First-principles data

AlHf4Ge7 (C2), neutral hafnium antisite on the aluminum site, simulation box of 48 atoms by PBEsol → DOS within ~0.4 eV of EF 0.282 states/eV per atom
Ni5Cu3In4 (P2/m), neutral Cu vacancy (next to 4 In and 8 Ni), 24-atom cell by r2SCAN → DOS within ~0.4 eV of EF 0.516 states/eV per atom
Co2WNbTa2Ti2 (P-4m2), periodic 1/1 multilayer by r2SCAN+rVV10 → DOS within ~0.4 eV of EF 0.755 states/eV per atom
B11 AuTi (P4/nmm), rhenium-for-gold substitution, 1 in every 16 substituted by r2SCAN+SOC (remark: doubtful: the average over energy may be far from the value at the Fermi level itself, and can even change the other way) → DOS within ~0.4 eV of EF 0.617 states/eV per atom
Al2Ti6N (P-3m1), neutral titanium antisite on the aluminum site, simulation box of 27 atoms by PBEsol → DOS within ~0.4 eV of EF 0.995 states/eV per atom
Ti3CoIr2Al6 (Cmmm), at 10 GPa by rev-vdW-DF2 → DOS within ~0.4 eV of EF 0.624 states/eV per atom
Sn3MoTe8 (P3m1) by rev-vdW-DF2 (remark: doubtful) → DOS within ~0.4 eV of EF 0.636 states/eV per atom, highest spin magnetic moment among all atomic sites 1.952 μ_B
GaHf4C2Se (P-6m2), silicon-for-gallium substitution, 1 in every 4 substituted by PBEsol → DOS within ~0.4 eV of EF 0.246 states/eV per atom
Ti2TaO6 (P42/mnm) by r2SCAN+D3(BJ)-ATM → DOS within ~0.4 eV of EF 0.283 states/eV per atom, spin polarization P close to the Fermi level 72.41 %, highest spin magnetic moment among all atomic sites 0.371 μ_B
PdAl2 (Fm-3m) by TPSS → DOS within ~0.4 eV of EF 0.404 states/eV per atom
WVS3Se (P3m1), at a pressure of 2 GPa by rVV10 → DOS within ~0.4 eV of EF 0.286 states/eV per atom, spin polarization P close to the Fermi level -33.52 %, highest spin magnetic moment among all atomic sites 0.768 μ_B
IrAl3 (P63/mmc), In substituting for Al (3-fold site), 1.85% In by HSE06 (remark: doubtful: the cells may differ in a second way, such as a distortion that only some of them made, so their differences needn't come from the stated change) → DOS within ~0.4 eV of EF 0.150 states/eV per atom
NbZrHf2S8 (P3m1) by HISS → DOS within ~0.4 eV of EF 0.157 states/eV per atom
TaMo3Ge4Si4 (Pm), Ga substituting for Si (next to 3 Ge, 3 Mo, 2 Si and 1 Ta), 12.5% Ga by HSE06 → DOS within ~0.4 eV of EF 0.221 states/eV per atom
NbHf3O8 (Cmmm), +2% [001] uniaxial strain by HSE12s (remark: doubtful: a missing or small moment may come from starting with too little spin, or none) → DOS within ~0.4 eV of EF 0.234 states/eV per atom
Pt4Co3Fe8Mn (P4mm) by PBEsol → DOS within ~0.4 eV of EF 0.976 states/eV per atom, spin polarization P close to the Fermi level -30.12 %, highest spin magnetic moment among all atomic sites 2.948 μ_B